Calculated properties

At the r2SCAN level, tetragonal ZrTiGeH (space group I4/mmm) shows a volume of the conventional unit cell of 222.1 Å³, a number of atoms in the cell of 16 and a volume per atom of 13.88 Å³. According to SevenNet-l3i5 (machine-learned potential), monoclinic Hf2Pt5NiSi8 (space group Pm) has a volume of the conventional unit cell (Z = 1) of 253.4 Å³. At the PET-MAD-S 1.6 (machine-learned potential) level, rock-salt LaSe (space group Fm-3m) shows a volume of the conventional unit cell of 227.1 Å³ and a number of formula units Z of 4. According to MACE-MPA-0 (machine-learned potential), D022 NbAl3 (space group I4/mmm) has a volume of the conventional unit cell (Z = 2) of 123.8 Å³. According to LDA, PtS2 (space group P-3m1) has a volume of the conventional unit cell (3 atoms) of 49.41 Å³ and a volume per atom of 16.47 Å³. According to r2SCAN+rVV10, monoclinic Ta3NiO8 (space group Cm) has a volume of the conventional unit cell of 309.1 Å³ and a number of formula units Z of 2. According to MACE-MPA-0 (machine-learned potential), trigonal TiMo3C2N2 (space group P-3m1) has a volume of the conventional unit cell of 81.38 Å³, a number of formula units Z of 1 and a volume per atom of 10.17 Å³. At the rVV10 level, monoclinic C7H4Br2O (space group P21/m) shows a volume of the conventional unit cell of 353.2 Å³, a number of formula units Z of 2 and a volume per atom of 12.61 Å³.